First-principles data

| compound | symmetry | case | functional | softest optical mode frequency at q = 0 (negative if unstable) [1/cm] |
|---|---|---|---|---|
| CClF$_{3}$ | Cmc2$_{1}$ | at a pressure of 8 GPa | rVV10 | 68.69 |